L10 NiCu (P4/mmm) by vdW-DF-cx -> unit cell volume (Z = 1) 21.79 Å³
Al1 Pd7 (P-1, No. 2) by GFN1-xTB (tight binding) -> unit cell volume 123.6 Å³, number of atoms in the cell 8